DFT results

r²SCAN predicts that Y₃AlVS₇ (space group P6₃) has an EFG tensor eigenvalue Vzz for Y of -5.92 ×10²¹ V/m², an EFG asymmetry parameter η at the Y site of 0.14, an EFG tensor eigenvalue Vzz for Al of -0.21 ×10²¹ V/m², an EFG asymmetry parameter η at the Al site of 0.00, an Al quadrupolar coupling magnitude of 0.758 MHz and a highest nuclear quadrupole resonance frequency of aluminum of 0.227 MHz. r2SCAN+rVV10 predicts that Rb2CeAg2Se4 (space group C2/m) has an EFG tensor eigenvalue Vzz for Rb of -2.10 ×10²¹ V/m², an EFG asymmetry parameter η at the Rb site of 0.04, a Rb quadrupolar coupling magnitude of 6.79 MHz, a highest nuclear quadrupole resonance frequency of rubidium of 3.40 MHz, an EFG tensor eigenvalue Vzz for Ag of -1.16 ×10²¹ V/m² and an EFG asymmetry parameter η at the Ag site of 0.43. r²SCAN predicts that SrAg(SeO₃)₂ (space group C2/c) has an EFG tensor eigenvalue Vzz for Ag of 4.85 ×10²¹ V/m², an EFG asymmetry parameter η at the Ag site of 0.62, an EFG tensor eigenvalue Vzz for Sr of -2.39 ×10²¹ V/m², an EFG asymmetry parameter η at the Sr site of 0.09, a Sr quadrupolar coupling magnitude of 17.6 MHz and a highest nuclear quadrupole resonance frequency of strontium of 2.93 MHz. r2SCAN+rVV10 predicts that Na₃Li₃MgI₈ (space group R-3m) has an EFG tensor eigenvalue Vzz for Na of -0.133 ×10²¹ V/m², an EFG asymmetry parameter η at the Na site of 0.03, a Na quadrupolar coupling magnitude of 0.334 MHz, a highest nuclear quadrupole resonance frequency of sodium of 0.167 MHz, an EFG tensor eigenvalue Vzz for Li of 0.00 ×10²¹ V/m² and an EFG tensor eigenvalue Vzz for Mg of 0.08 ×10²¹ V/m². r2SCAN+rVV10 gives Rb₃HTe (space group Pm-3m) an EFG tensor eigenvalue Vzz for Rb of -3.33 ×10²¹ V/m², an EFG asymmetry parameter η at the Rb site of 0.00, a Rb quadrupolar coupling magnitude of 10.8 MHz, a highest nuclear quadrupole resonance frequency of rubidium of 5.38 MHz, an EFG tensor eigenvalue Vzz for H of 0.00 ×10²¹ V/m² and an EFG tensor eigenvalue Vzz for Te of 0.00 ×10²¹ V/m². r²SCAN gives Mg6Pd2Cu (space group P-3m1) an EFG tensor eigenvalue Vzz for Pd of -1.53 ×10²¹ V/m², an EFG asymmetry parameter η at the Pd site of 0.00, a Pd quadrupolar coupling magnitude of 24.4 MHz, a highest nuclear quadrupole resonance frequency of palladium of 7.32 MHz, an EFG tensor eigenvalue Vzz for Cu of 0.84 ×10²¹ V/m² and an EFG asymmetry parameter η at the Cu site of 0.00. r²SCAN predicts that YMgAl₃ (space group Cmcm) has an EFG tensor eigenvalue Vzz for Y of -4.42 ×10²¹ V/m², an EFG asymmetry parameter η at the Y site of 0.28, an EFG tensor eigenvalue Vzz for Mg of -0.71 ×10²¹ V/m², an EFG asymmetry parameter η at the Mg site of 0.10, a Mg quadrupolar coupling magnitude of 3.41 MHz and a highest nuclear quadrupole resonance frequency of magnesium of 1.02 MHz. r²SCAN predicts that Mn₄Pd₅Ag (space group Pmmm) has an EFG tensor eigenvalue Vzz for Ag of 1.55 ×10²¹ V/m² and an EFG asymmetry parameter η at the Ag site of 0.00. r²SCAN predicts that Ni₄AlSi (space group Pmc2₁) has an EFG tensor eigenvalue Vzz for Al of 1.25 ×10²¹ V/m², an EFG asymmetry parameter η at the Al site of 0.27, an Al quadrupolar coupling magnitude of 4.42 MHz, a highest nuclear quadrupole resonance frequency of aluminum of 1.31 MHz, an EFG tensor eigenvalue Vzz for Si of 2.83 ×10²¹ V/m² and an EFG asymmetry parameter η at the Si site of 0.10. r²SCAN predicts that CrSn₂Se₄ (space group Pbam) has an EFG tensor eigenvalue Vzz for Cr of 0.96 ×10²¹ V/m², an EFG asymmetry parameter η at the Cr site of 0.68, a Cr quadrupolar coupling magnitude of 3.50 MHz, a highest nuclear quadrupole resonance frequency of chromium of 1.88 MHz, an EFG tensor eigenvalue Vzz for Sn of -6.71 ×10²¹ V/m² and an EFG asymmetry parameter η at the Sn site of 0.17. r2SCAN+rVV10 gives Ba2La2Bi2P (space group I4/mmm) an EFG tensor eigenvalue Vzz for Ba of -12.8 ×10²¹ V/m², an EFG asymmetry parameter η at the Ba site of 0.00, a Ba quadrupolar coupling magnitude of 73.2 MHz, a highest nuclear quadrupole resonance frequency of barium of 36.6 MHz, an EFG tensor eigenvalue Vzz for La of -29.1 ×10²¹ V/m² and an EFG asymmetry parameter η at the La site of 0.27. r2SCAN+U+rVV10 gives high-temperature monoclinic chromium(III) iodide an EFG tensor eigenvalue Vzz for Cr of 0.22 ×10²¹ V/m², an EFG asymmetry parameter η at the Cr site of 0.50, a Cr quadrupolar coupling magnitude of 0.783 MHz and a highest nuclear quadrupole resonance frequency of chromium of 0.408 MHz. r²SCAN predicts that thallium(I) orthophosphate (space group P6₃) has an EFG tensor eigenvalue Vzz for Tl of -14.5 ×10²¹ V/m², an EFG asymmetry parameter η at the Tl site of 0.11, an EFG tensor eigenvalue Vzz for P of 0.93 ×10²¹ V/m² and an EFG asymmetry parameter η at the P site of 0.00. r2SCAN+rVV10 gives C16H6F10N2 (space group P-1) an EFG tensor eigenvalue Vzz for N of -8.87 ×10²¹ V/m², an EFG asymmetry parameter η at the N site of 0.06, a N quadrupolar coupling magnitude of 4.39 MHz and a highest nuclear quadrupole resonance frequency of nitrogen of 3.36 MHz. r²SCAN gives V₂MoB₆ (space group P6/mmm) an EFG tensor eigenvalue Vzz for V of 1.43 ×10²¹ V/m², an EFG asymmetry parameter η at the V site of 0.00, a V quadrupolar coupling magnitude of 1.79 MHz, a highest nuclear quadrupole resonance frequency of vanadium of 0.384 MHz, an EFG tensor eigenvalue Vzz for Mo of 4.63 ×10²¹ V/m² and an EFG asymmetry parameter η at the Mo site of 0.00. r2SCAN+rVV10 predicts that C₈H₃F₂NO (space group P2₁2₁2₁) has an EFG tensor eigenvalue Vzz for O of -19.2 ×10²¹ V/m², an EFG asymmetry parameter η at the O site of 0.37, an O quadrupolar coupling magnitude of 11.9 MHz, a highest nuclear quadrupole resonance frequency of oxygen of 3.48 MHz, an EFG tensor eigenvalue Vzz for N of -8.44 ×10²¹ V/m² and an EFG asymmetry parameter η at the N site of 0.05.